{"formula": "Au5Zn2", "sg": "C2/c", "xc": "DFT (PBEsol)", "cell volume V [Å³]": 451.8, "number of formula units Z": 4, "volume per atom [Å³]": 16.14}
{"formula": "Au8In3Sn", "sg": "R3m", "xc": "DFT (LDA)", "unit cell volume (hexagonal axes, 36 atoms) [Å³]": 699.0}
{"formula": "TaVO4", "sg": "I-4m2", "xc": "hybrid DFT (HSE06)", "unit cell volume (Z = 2) [Å³]": 146.2}
{"formula": "CaAg2SiSeS3", "sg": "P1", "xc": "hybrid DFT (HSE06)", "cell volume V (8 atoms) [Å³]": 182.4}
{"formula": "BST50 (BaSrTi2O6)", "sg": "P4/mmm", "xc": "WC", "cell volume [Å³]": 121.9, "number of atoms in the cell": 10}
{"formula": "Mg24CdZn7S32", "sg": "P-43m", "xc": "r²SCANh", "cell volume (64 atoms) [Å³]": 1409}
{"formula": "tin(IV) sulfide (SnS2)", "sg": "I-42d", "xc": "PBE+D3(BJ)", "unit-cell volume (Z = 4) [Å³]": 316.8}
{"formula": "Pd8GeTe2", "sg": "C2/m", "xc": "DFT (r2SCAN)", "volume of the unit cell (Z = 2) [Å³]": 367.8}
{"formula": "CsKMgCdSb2", "sg": "Pmm2", "xc": "DFT (r2SCAN)", "volume of the unit cell [Å³]": 211.3, "number of formula units Z": 1, "volume per atom [Å³]": 35.22}
{"formula": "Ba9Ca17PdO27", "sg": "P3m1", "xc": "DFT (PBEsol)", "cell volume [Å³]": 841.3, "number of formula units Z": 1}
{"formula": "niobium monosulfide (NbS)", "sg": "P-6m2", "xc": "DFT (PBEsol)", "volume of the conventional unit cell (Z = 1) [Å³]": 30.24, "volume per atom [Å³]": 15.12}
{"formula": "Sn2Pb3Si3", "sg": "P3m1", "xc": "DFT (r2SCAN)", "unit cell volume (8 atoms) [Å³]": 230.1}
{"formula": "tin (Sn)", "sg": "Ia-3", "xc": "MACE-MPA-0 (machine-learned potential)", "cell volume V [Å³]": 523.0, "number of atoms in the cell": 16, "volume per atom [Å³]": 32.69}
{"formula": "CaScAu2Ga2", "sg": "P-3m1", "xc": "DFT (r2SCAN)", "cell volume V (6 atoms) [Å³]": 120.7}
{"formula": "ZrCdAl2", "sg": "P4/mmm", "xc": "DFT (PBEsol)", "volume of the conventional unit cell [Å³]": 71.99, "number of atoms in the cell": 4}
{"formula": "Zn2SSe", "sg": "Cm", "xc": "SevenNet-0 (machine-learned potential)", "conventional cell volume [Å³]": 175.1, "number of atoms in the cell": 8}
{"formula": "tellurium disulfide (TeS2)", "sg": "C2", "xc": "r²SCAN+rVV10", "cell volume (6 atoms) [Å³]": 161.8}
{"formula": "Cu2HgSnTe4", "sg": "C2", "xc": "DFT (r2SCAN)", "cell volume (16 atoms) [Å³]": 484.4, "volume per atom [Å³]": 30.28}
{"formula": "La2YNi", "sg": "P4mm", "xc": "r²SCAN+rVV10", "unit cell volume (4 atoms) [Å³]": 112.3}
{"formula": "Y6Rh5Pd", "sg": "Cmmm", "xc": "DFT (r2SCAN)", "volume of the unit cell [Å³]": 483.8, "number of formula units Z": 2, "volume per atom [Å³]": 20.16}
{"formula": "KBiSn2O6", "sg": "P4/mmm", "xc": "DFT (PBEsol)", "cell volume (Z = 1) [Å³]": 132.4}
{"formula": "CsCu2NiBr8", "sg": "C2/m", "xc": "r²SCAN+U+rVV10", "volume of the unit cell [Å³]": 736.8, "number of formula units Z": 2}
{"formula": "TaI2Cl3", "sg": "P-1", "xc": "r²SCAN+rVV10", "unit cell volume [Å³]": 387.6, "number of formula units Z": 2, "volume per atom [Å³]": 32.30}
{"formula": "ilmenite-type magnesium metastannate", "sg": "R-3", "xc": "rigid-ion Morse (force field)", "volume of the conventional unit cell (hexagonal axes) [Å³]": 343.6, "number of atoms in the cell": 30}